Computed values

Within DFT (r2SCAN), UPd2Al3 in P6/mmm, hexagonal is found to have a strain at ultimate tensile strength (UTS) of 24 % and an ideal tensile strength in the [001] direction of 24.33 GPa.